DFT results

Pd5Ta in No. 65, +0.8% biaxial strain in the (010) plane by PBEsol+DMFT → electronic specific heat coefficient C_el/T 6.660 mJ/(mol K²)
Ni4Pd, film with its surfaces parallel to the (100) planes, about 7 Å thick ({211} on the underlying cubic axes) by PBEsol+DMFT → electronic specific heat coefficient C_el/T 162.45 mJ/(mol K²)
MoTa2ZrSi2 in No. 42 by PBEsol+DMFT → electronic specific heat coefficient C_el/T 7.716 mJ/(mol K²)
Fe5Al4Si in P4/mmm by PBEsol+DMFT → electronic specific heat coefficient C_el/T 46.31 mJ/(mol K²)